{"formula": "AlBaF6", "sg": "#225", "xc": "r2SCAN meta-GGA", "magnetic moment [μB/formula unit]": 0.00}
{"formula": "PtCoNi6", "sg": "P4/mmm", "xc": "DFT (PBEsol)", "remark": "another spin order may be lower", "magnetic moment [μB/formula unit]": 5.72}
{"formula": "Mo3TaB2C2", "sg": "#38", "xc": "r2SCAN meta-GGA", "magnetic moment [μB/formula unit]": 0.00}
{"formula": "Ni6CoHf2", "sg": "#12", "xc": "optPBE-vdW", "magnetic moment [μB/formula unit]": 0.53}
{"formula": "Rh9Ru2Mn", "sg": "#2", "xc": "r2SCAN meta-GGA", "magnetic moment [μB/formula unit]": 0.00}
{"formula": "distrontium silicate", "sg": "#227", "xc": "r2SCAN meta-GGA", "magnetic moment [μB/formula unit]": 0.00}
{"formula": "barium manganese arsenide", "sg": "#139", "xc": "r2SCAN meta-GGA", "magnetic moment [μB/formula unit]": 0.00}
{"formula": "Au5Mo", "sg": "#65", "xc": "r2SCAN meta-GGA", "remark": "not the ground state", "magnetic moment [μB/formula unit]": 3.08}
{"formula": "ScGaO3", "sg": "C2/m", "xc": "PBE0", "magnetic moment [μB/formula unit]": 0.00}
{"formula": "Zn4RuTi5", "sg": "#123", "xc": "r2SCAN meta-GGA", "magnetic moment [μB/formula unit]": 0.00}
{"formula": "Y2CoSi", "sg": "P21/m", "xc": "r2SCAN meta-GGA", "magnetic moment [μB/formula unit]": 0.00}
{"formula": "Be3Li4O5", "sg": "#5", "xc": "r2SCAN meta-GGA", "magnetic moment [μB/formula unit]": 0.00}
{"formula": "Fe2MgAg2S5", "sg": "#36", "xc": "r2SCAN meta-GGA", "magnetic moment [μB/formula unit]": 0.00}
{"formula": "orthorhombic zinc tin nitride", "sg": "#33", "xc": "r2SCAN meta-GGA", "magnetic moment [μB/formula unit]": 0.00}
{"formula": "IrO7N2", "sg": "#149", "xc": "r2SCAN+rVV10", "remark": "the magnetic order is undecided", "magnetic moment [μB/formula unit]": 0.48}
{"formula": "Al11LiP10Te2", "sg": "#1", "xc": "r2SCAN meta-GGA", "magnetic moment [μB/formula unit]": 0.00}
{"formula": "BiCoSr2O6", "sg": "#87", "xc": "r2SCAN meta-GGA", "remark": "other calculations of this phase find no net moment", "magnetic moment [μB/formula unit]": 3.99}
{"formula": "BeWC", "sg": "#62", "xc": "r2SCAN meta-GGA", "magnetic moment [μB/formula unit]": 0.00}
{"formula": "silicon(IV) selenide", "sg": "#14", "xc": "HSE06+D3", "magnetic moment [μB/formula unit]": 0.00}
{"formula": "TlCo3Mn2", "sg": "#65", "xc": "AM05", "remark": "another spin order may be lower", "magnetic moment [μB/formula unit]": 9.43}
{"formula": "Fe2CuNa3O6", "sg": "#12", "xc": "r2SCAN+U", "magnetic moment [μB/formula unit]": 0.00}
{"formula": "manganous chloride", "sg": "#12", "xc": "rev-vdW-DF2", "magnetic moment [μB/formula unit]": 0.00}
{"formula": "Ti12Li2O25", "sg": "#1", "xc": "HSE06 hybrid DFT", "magnetic moment [μB/formula unit]": 0.00}
{"formula": "CdCl2-type cobaltous chloride", "xc": "LDA+U", "remark": "other calculations of this phase find no net moment", "magnetic moment [μB/formula unit]": 3.0}